Computed values

Calculations on calcite-type ScBO3 (R-3c) with r2SCAN meta-GGA yield a total spin moment of 0.00 μB per formula unit.
Calculations on PuGeI6 (C2/m) with r2SCAN+rVV10 yield a total spin moment of 0.00 μB per formula unit.